First-principles data

anti-ThCr2Si2-type BiGd₂O₂ was studied in r²SCAN, where its formation energy equals -2.87 eV/atom. Within GGA-PBEsol, Hg₂S₆SeTeZn₆ [Pm] is found to have a formation energy of -0.55 eV/atom. intermetallic Ti₅WRh₄ [P4/mmm] was studied in r²SCAN, where its formation energy equals -0.67 eV/atom. Within r²SCAN, intermetallic Ti₃MoRu₄ [Pmmm] is found to have a formation energy of -0.55 eV/atom. Within r²SCAN+rVV10, C₆H₁₀N₈O₅ [P-1] is found to have a formation energy of -0.48 eV/atom. Ca₄Ge₄O₂₀Ti₃Zr [P-1] was studied in r²SCAN, where its formation energy equals -2.89 eV/atom. BBaCuLaO₅ [P4bm] was studied in r²SCAN, where its formation energy equals -2.73 eV/atom. Within SOGGA, intermetallic Cu₄Sn₃Pb₅ [P-43m] is found to have a formation energy of 0.12 eV/atom. Within r²SCAN, Cs2KSrPb2Po(CO3)2F3 [P3m1] is found to have a formation energy of -2.10 eV/atom. Within r²SCAN+rVV10, the strontium phosphide Sr₅P₄ [Cmce] is found to have a formation energy of -1.30 eV/atom. the palladium cadmium phosphide Pd₅CdP [P4/mmm] was studied in optB88-vdW, where its formation energy equals -0.42 eV/atom. Within r²SCAN, intermetallic CoNi₂ [P-3m1] is found to have a formation energy of 0.00 eV/atom.